{"compound": "Hf3ZrO8", "space_group": "Cmmm", "method": "r2SCAN meta-GGA", "unit cell volume [Å³]": 260.0, "number of formula units Z": 2, "volume per atom [Å³]": 10.84}
{"compound": "KNaLiCu3P2", "space_group": "R3m", "method": "vdW-DF-cx", "unit-cell volume (hexagonal axes, Z = 3) [Å³]": 438.4}
{"compound": "Ge3Si3N8", "space_group": "R-3m", "method": "rev-vdW-DF2", "conventional cell volume (hexagonal axes) [Å³]": 386.2, "number of formula units Z": 3, "volume per atom [Å³]": 9.195}
{"compound": "Sc3SiO", "space_group": "P4/mbm", "method": "MS-B86bl", "unit cell volume (Z = 2) [Å³]": 164.6, "volume per atom [Å³]": 16.46}
{"compound": "BeZnTeSe", "space_group": "Cc", "method": "DFT-LDA", "cell volume [Å³]": 343.1, "number of formula units Z": 4, "volume per atom [Å³]": 21.44}
{"compound": "HfPtPd2", "space_group": "I4/mmm", "method": "r2SCAN+D3(BJ)", "unit cell volume [Å³]": 126.1, "number of formula units Z": 2}
{"compound": "Ti4NbC2N3", "space_group": "R3m", "method": "DFT (PBEsol)", "volume of the unit cell (hexagonal axes, Z = 3) [Å³]": 293.8}
{"compound": "AuSb6", "space_group": "R-3", "method": "r2SCAN meta-GGA", "cell volume V (hexagonal axes, Z = 3) [Å³]": 570.8}
{"compound": "Pt2HfS4", "space_group": "C2/m", "method": "r2SCAN+rVV10", "cell volume V [Å³]": 911.0, "number of formula units Z": 6}
{"compound": "AlNO4", "space_group": "C2", "method": "r2SCAN+rVV10", "unit cell volume [Å³]": 1649, "number of formula units Z": 24}
{"compound": "Ni2Cu2Al", "space_group": "I4/mmm", "method": "EAM (force field)", "volume of the conventional unit cell [Å³]": 127.1, "number of atoms in the cell": 10}
{"compound": "Ag4Bi", "space_group": "C2/m", "method": "PET-MAD-S 1.6 (machine-learned potential)", "volume of the conventional unit cell (10 atoms) [Å³]": 199.4, "volume per atom [Å³]": 19.94}
{"compound": "HfCo2Be3", "space_group": "P6/mmm", "method": "DFT (PBE)", "volume of the conventional unit cell [Å³]": 66.30, "number of atoms in the cell": 6}
{"compound": "MgAg2HfSe4", "space_group": "I-4", "method": "r2SCAN+D3(BJ)", "unit-cell volume (16 atoms) [Å³]": 428.3, "volume per atom [Å³]": 26.77}
{"compound": "InYCu4", "space_group": "F-43m", "method": "MACE-MPA-0 (machine-learned potential)", "unit-cell volume [Å³]": 382.0, "number of atoms in the cell": 24}
{"compound": "GaAlAsSb", "space_group": "Pmm2", "method": "rev-vdW-DF2", "unit cell volume [Å³]": 105.6, "number of atoms in the cell": 4}
{"compound": "ilmenite-type MgGeO3", "space_group": "R-3", "method": "DFT (PBEsol)", "conventional cell volume (hexagonal axes, Z = 6) [Å³]": 293.7}
{"compound": "Rh2PtBi4", "space_group": "Fdd2", "method": "r2SCAN meta-GGA", "cell volume V (56 atoms) [Å³]": 1331}
{"compound": "AgIn2PSe2", "space_group": "I-4m2", "method": "WC", "unit-cell volume [Å³]": 320.1, "number of atoms in the cell": 12}
{"compound": "antifluorite K2Te", "method": "DFT (PBEsol)", "volume of the conventional unit cell (Z = 4) [Å³]": 524.3}
{"compound": "Ta5P6", "space_group": "P6_3/mcm", "method": "DFT (PBE)", "volume of the unit cell (22 atoms) [Å³]": 371.9}
{"compound": "KLaS2", "space_group": "R-3m", "method": "HSE06 hybrid DFT", "unit cell volume (hexagonal axes) [Å³]": 349.8, "number of formula units Z": 3}
{"compound": "TiNbBi", "space_group": "P4/nmm", "method": "PET-OMat-S (machine-learned potential)", "unit cell volume (6 atoms) [Å³]": 120.7, "volume per atom [Å³]": 20.11}
{"compound": "Rh2Ni3", "space_group": "I4/mmm", "method": "DFT (PBEsol)", "unit cell volume (Z = 2) [Å³]": 117.3}
{"compound": "Cs4Ga2H8ClF", "space_group": "I4/mmm", "method": "vdW-DF3-opt1", "conventional cell volume (Z = 2) [Å³]": 721.4, "volume per atom [Å³]": 22.54}
{"compound": "GdNi2B2", "space_group": "C2/c", "method": "r2SCAN meta-GGA", "unit cell volume [Å³]": 244.0, "number of formula units Z": 4}
{"compound": "GdNiAl", "space_group": "P-62m", "method": "r2SCAN meta-GGA", "unit cell volume (Z = 3) [Å³]": 164.6}
{"compound": "Ta4MnZn3Al4", "space_group": "Amm2", "method": "DFT (PBE)", "unit cell volume [Å³]": 363.8, "number of formula units Z": 2}
{"compound": "VZn2CdGa3", "space_group": "C2/m", "method": "r2SCAN meta-GGA", "conventional cell volume (14 atoms) [Å³]": 232.7, "volume per atom [Å³]": 16.62}
{"compound": "PdSe", "space_group": "F-43m", "method": "SevenNet-l3i5 (machine-learned potential)", "unit cell volume [Å³]": 182.7, "number of formula units Z": 4}
{"compound": "skippenite (Bi2TeSe2)", "space_group": "R-3m", "method": "r2SCAN+D4", "unit-cell volume (hexagonal axes, Z = 3) [Å³]": 468.8}
{"compound": "PdZr2S4", "space_group": "Fd-3m", "method": "r2SCAN meta-GGA", "unit cell volume [Å³]": 1172, "number of atoms in the cell": 56}